Simulation summary

r2SCAN+rVV10 predicts that Bi2 Sb1 (space group Pmma, no. 51) has a spin polarization of the current (negative for minority spin) of 0.00 %, a vF (rms) of 12.47 10⁵ m/s, a smallest principal plasma frequency of 2.89 eV, a product of bulk resistivity and electron mean free path of 18.8 10⁻¹⁶ Ω m², a best-axis resistivity scaling figure of merit ρ0 × λ of 8.2 10⁻¹⁶ Ω m² and a (ρλ)_max (worst axis) of 55.7 10⁻¹⁶ Ω m². r2SCAN gives Au1 Cu2 Ga8 (space group P4/mmm, no. 123) a spin polarization of the current (negative for minority spin) of 0.00 %, a smallest principal plasma frequency of 6.80 eV, a ħω_p (largest principal component) of 7.09 eV, a product of bulk resistivity and electron mean free path of 11.0 10⁻¹⁶ Ω m², a best-axis resistivity scaling figure of merit ρ0 × λ of 10.6 10⁻¹⁶ Ω m² and a (ρλ)_max (worst axis) of 11.8 10⁻¹⁶ Ω m². r2SCAN+rVV10 predicts that Tb3ZrS6 (space group Pnnm) has a spin polarization of the current (negative for minority spin) of 0.00 %, a vF (rms) of 3.28 10⁵ m/s, a smallest principal plasma frequency of 0.94 eV, a product of bulk resistivity and electron mean free path of 56.5 10⁻¹⁶ Ω m², a best-axis resistivity scaling figure of merit ρ0 × λ of 24.9 10⁻¹⁶ Ω m² and a (ρλ)_max (worst axis) of 167.4 10⁻¹⁶ Ω m². r2SCAN predicts that Heusler Rh2MnGe (space group Fm-3m) has a spin polarization of the current (negative for minority spin) of 91 %, a smallest principal plasma frequency of 4.68 eV, a ħω_p (largest principal component) of 4.68 eV, a product of bulk resistivity and electron mean free path of 15.5 10⁻¹⁶ Ω m², a best-axis resistivity scaling figure of merit ρ0 × λ of 15.5 10⁻¹⁶ Ω m² and a (ρλ)_max (worst axis) of 15.5 10⁻¹⁶ Ω m². r2SCAN predicts that NaCl-type thorium mononitride has a spin polarization of the current (negative for minority spin) of 0.00 %, a smallest principal plasma frequency of 6.70 eV, a ħω_p (largest principal component) of 6.70 eV, a product of bulk resistivity and electron mean free path of 9.0 10⁻¹⁶ Ω m², a best-axis resistivity scaling figure of merit ρ0 × λ of 9.0 10⁻¹⁶ Ω m² and a (ρλ)_max (worst axis) of 9.0 10⁻¹⁶ Ω m². r2SCAN predicts that A15 Mo3Ir has a spin polarization of the current (negative for minority spin) of 0.00 %, a smallest principal plasma frequency of 4.46 eV, a ħω_p (largest principal component) of 4.46 eV, a product of bulk resistivity and electron mean free path of 9.0 10⁻¹⁶ Ω m², a best-axis resistivity scaling figure of merit ρ0 × λ of 9.0 10⁻¹⁶ Ω m² and a (ρλ)_max (worst axis) of 9.0 10⁻¹⁶ Ω m². r2SCAN predicts that Ag1 La1 Si2 (space group Cmcm, no. 63) has a spin polarization of the current (negative for minority spin) of 0.00 %, a smallest principal plasma frequency of 3.32 eV, a ħω_p (largest principal component) of 4.03 eV, a product of bulk resistivity and electron mean free path of 24.8 10⁻¹⁶ Ω m², a best-axis resistivity scaling figure of merit ρ0 × λ of 21.5 10⁻¹⁶ Ω m² and a (ρλ)_max (worst axis) of 27.4 10⁻¹⁶ Ω m². r2SCAN gives Ba2HgSbO6 (space group Fm-3m) a spin polarization of the current (negative for minority spin) of 0.00 %, a smallest principal plasma frequency of 2.82 eV, a ħω_p (largest principal component) of 2.82 eV, a product of bulk resistivity and electron mean free path of 25.5 10⁻¹⁶ Ω m², a best-axis resistivity scaling figure of merit ρ0 × λ of 25.5 10⁻¹⁶ Ω m² and a (ρλ)_max (worst axis) of 25.5 10⁻¹⁶ Ω m².